DFT results

With PET-OMat-S+D3(BJ) (machine-learned potential), we obtain for As₄Te₂S [#166] (remark: doubtful: it relaxed to a cell whose proportions differ from the given one's by over 8%) a conventional cell volume (hexagonal axes, Z = 3) of 488.0 Å³. With r2SCAN+rVV10, we obtain for TaSe3 [P21/m] a cell volume V of 350.4 Å³, a number of atoms in the cell of 16 and a volume per atom of 21.90 Å³. Calculations on K₂AgCdBr₆ [#14] with r2SCAN+rVV10 yield a unit cell volume (Z = 2) of 600.4 Å³. Calculations on V₅S₈ [#12] with PBEsol yield a unit cell volume (Z = 2) of 403.3 Å³. Calculations on HfTiO4 [I41/amd] with MACE-MPA-0 (machine-learned potential) yield a unit-cell volume of 244.0 Å³, a number of atoms in the cell of 24 and a volume per atom of 10.17 Å³. Calculations on ZnGeVO4 [Pnma] with PBE+U yield a cell volume (28 atoms) of 336.3 Å³. With r2SCAN+rVV10, we obtain for CsAgAu₂S₂ [#12] a unit-cell volume of 335.3 Å³ and a number of formula units Z of 2. With PBEsol, we obtain for orthorhombic ZnGeN₂ a unit cell volume of 181.2 Å³ and a number of atoms in the cell of 16. Calculations on Sc₂Cu₂GeSiSb₂ [#115] with PET-OMat-S (machine-learned potential) yield a volume of the unit cell of 148.8 Å³ and a number of formula units Z of 1. With MACE-MPA-0 (a learned potential that was trained on PBE), at its own relaxed structure and not DFT's, we obtain for L21 Co₂TiSi a cell volume (Z = 4) of 185.8 Å³. With GFN1-xTB (tight binding), we obtain for diamond cubic Sn a conventional cell volume of 275.4 Å³, a number of atoms in the cell of 8 and a volume per atom of 34.43 Å³. With PBEsol, we obtain for Ca₂MgSbBi [#36] a cell volume (Z = 4) of 588.1 Å³. With LAK, we obtain for WMo₃ [#123] a unit cell volume (4 atoms) of 65.11 Å³. Calculations on NiMnO(AsO4) [C2/c] with r2SCAN yield a volume of the conventional unit cell of 366.1 Å³ and a number of atoms in the cell of 32. Calculations on Na2Si4O9 [P-1] with r2SCAN+rVV10 yield a unit cell volume of 203.7 Å³, a number of formula units Z of 1 and a volume per atom of 13.58 Å³. With MACE-MPA-0+D3(BJ) (machine-learned potential), we obtain for CdMgSe₂ [#156] a unit cell volume of 110.2 Å³ and a number of formula units Z of 1.